DFT results

| Crystal | Space group | Theory | Energy of formation [eV/atom] |
|---|---|---|---|
| Sr2BiAmO6 | No. 14 | r2SCAN | -2.54 |